First-principles data

TiPt2S3Se3 [P3m1] by rev-vdW-DF2 (remark: doubtful: the gap is so narrow that the bands may be crossed or inverted) => calculated smallest direct gap 0.253 eV
SrCa4P8 [C2/m] by r²SCAN => highest phonon frequency 492 cm-1, highest longitudinal phonon frequency at gamma 492 cm-1, mean phonon frequency 229 cm-1, Debye temperature of the mean phonon frequency 440 K, widest phonon gap 49 cm-1, zero point energy 42.6 meV/atom
Y2(CN2)3 (yttrium cyanamide) [C2/m], Cu in an interstitial position, optimal growth conditions for forming the defect by r2SCAN with HSE06 band edges => formation energy with Fermi level in mid gap 1.54 eV
Mo3C2H [P63/mmc] by r²SCAN => density 8.81 g/cm³, energy above competing phases 51 meV/atom, cohesive energy 5.85 eV/atom, states at Fermi level 0.40 per eV per atom